DFT results

Within PBEsol, Ti2RuZn (space group P4/mmm) is found to have a conventional cell volume of 58.11 Å³ and a number of atoms in the cell of 4.

In3PtLa (space group I4mm) was studied in MACE-MPA-0 (machine-learned potential), where its conventional cell volume (Z = 2) equals 252.2 Å³.

KNbO3 (space group Pm-3m) was studied in PBE, where its conventional cell volume (5 atoms) equals 65.47 Å³.

Zn3MgSb2S (space group P4/mmm) was studied in LDA, where its conventional cell volume (Z = 1) equals 160.7 Å³.

Within r2SCAN+rVV10, ZnLiRbPo2 (space group I-4m2) is found to have a conventional cell volume (10 atoms) of 312.2 Å³.

LaAcI2 (space group P-3m1) was studied in r2SCAN, where its conventional cell volume (Z = 1) equals 142.6 Å³ and its volume per atom equals 35.66 Å³.

P2S (space group P2_1/m) was studied in r2SCAN+D3(BJ), where its conventional cell volume equals 117.1 Å³ and its number of formula units Z equals 2.

dehydroxylated pyrophyllite (Al2Si4O11) was studied in rev-vdW-DF2, where its conventional cell volume equals 222.6 Å³ and its number of formula units Z equals 1.

Within SevenNet-0 (machine-learned potential), AuAgPd2 (space group P2/m) is found to have a conventional cell volume (Z = 1) of 66.79 Å³ and a volume per atom of 16.70 Å³.

Al4C2Ge (space group R3m) was studied in PET-OMAD-S (machine-learned potential), where its conventional cell volume (hexagonal axes, 21 atoms) equals 297.6 Å³.

BaIr (space group R-3m) was studied in r2SCAN+rVV10, where its conventional cell volume (hexagonal axes, Z = 6) equals 426.6 Å³.

NiCoMn2 (space group Pmmm) was studied in MEAM (force field), where its conventional cell volume equals 46.18 Å³ and its number of formula units Z equals 1.

Within r2SCAN, La2CoAgZn (space group P4/mmm) is found to have a conventional cell volume (5 atoms) of 125.2 Å³ and a volume per atom of 25.04 Å³.

Within mBEEF, Ni2W (space group Cmcm) is found to have a conventional cell volume (12 atoms) of 142.3 Å³.

Within PBEsol, AuYOSe (space group Cmme) is found to have a conventional cell volume of 291.6 Å³, a number of atoms in the cell of 16 and a volume per atom of 18.22 Å³.

C26H26Br2N2S3 (space group P-1) was studied in PET-MAD-S 1.6+D3(BJ) (machine-learned potential), where its conventional cell volume equals 1276 Å³ and its number of formula units Z equals 2.